YAgTe2 (P-42_1m) was studied in r2SCANh, where its volume of the conventional unit cell (Z = 2) equals 239.4 Å³.

Fe3Si (I4/mmm) was studied in r2SCAN (remark: doubtful), where its unit cell volume equals 88.84 Å³ and its number of formula units Z equals 2.